First-principles data

## HfIn3Sc3Se8 (R-3m)
r²SCAN+rVV10 results
density of states at the Fermi level with spin-orbit coupling: 0.01 per eV per atom

## IrSn2Ti8 (Immm)
DFT-r2SCAN results
density of states at the Fermi level with spin-orbit coupling: 0.84 per eV per atom

## IrPdSn2Sr (P4/nmm)
DFT-r2SCAN results
density of states at the Fermi level with spin-orbit coupling: 0.35 per eV per atom

## Ag2SeTe2 (C2/m)
r²SCAN+rVV10 results
density of states at the Fermi level with spin-orbit coupling: 0.47 per eV per atom

## Ir2MnNi (I-4m2)
DFT-r2SCAN results
density of states at the Fermi level with spin-orbit coupling: 0.97 per eV per atom
cohesive energy with SOC: 5.34 eV per atom

## Ir2PdZn8 (Cmmm)
DFT-r2SCAN results
density of states at the Fermi level with spin-orbit coupling: 0.39 per eV per atom

## InPt2Tb (P63/mmc)
DFT-r2SCAN results
density of states at the Fermi level with spin-orbit coupling: 0.52 per eV per atom

## BaCaPtSi3 (Fmmm)
DFT-r2SCAN results
density of states at the Fermi level with spin-orbit coupling: 0.37 per eV per atom

## Rh5W (Amm2)
DFT-r2SCAN results
density of states at the Fermi level with spin-orbit coupling: 0.95 per eV per atom
cohesive energy with SOC: 5.78 eV per atom

## MoPt2Rh (Pmm2)
DFT-r2SCAN results
density of states at the Fermi level with spin-orbit coupling: 0.76 per eV per atom

## MnS2Sn (R-3m)
DFT-r2SCAN results
density of states at the Fermi level with spin-orbit coupling: 0.45 per eV per atom

## AsRh4Sb3Sr2 (P-4m2)
DFT-r2SCAN results
density of states at the Fermi level with spin-orbit coupling: 0.49 per eV per atom

## Hf3Ru (Immm)
DFT-r2SCAN results
density of states at the Fermi level with spin-orbit coupling: 0.84 per eV per atom
cohesive energy with SOC: 6.42 eV per atom

## Mg2P2Rh5Sn (P4/mbm)
DFT-r2SCAN results
density of states at the Fermi level with spin-orbit coupling: 0.35 per eV per atom

## Au4Cu2InZn (R-3m)
DFT-r2SCAN results
density of states at the Fermi level with spin-orbit coupling: 0.28 per eV per atom

## Au2Bi2Sr3 (C2/m)
r²SCAN+rVV10 results
density of states at the Fermi level with spin-orbit coupling: 0.40 per eV per atom